Measurements on Cu yield a Sommerfeld coefficient of 0.711 mJ/(mol K²).

By experiment, one obtains for Rh0.9Cu0.1 a Sommerfeld coefficient of 3.1 mJ/(mol K²).

By experiment, one obtains for Ti (normal state) a Sommerfeld coefficient of 3.32 mJ/(mol K²).

Measurements on Pu (Fm-3m, δ (fcc), extrapolated to pure δ-Pu from Al-stabilized δ-Pu) yield a Sommerfeld coefficient of 53 mJ/(mol K²).

Measurements on HfNi2Sn (Fm-3m, Heusler) yield a Sommerfeld coefficient of 6.36 mJ/(mol K²).

Measurements on Hg (rhombohedral) yield a Sommerfeld coefficient of 1.8 mJ/(mol K²).

By experiment, one obtains for Rh (Fm-3m, fcc) a Sommerfeld coefficient of 4.6 mJ/(mol K²).

By experiment, one obtains for Zn a Sommerfeld coefficient of 0.6359 mJ/(mol K²).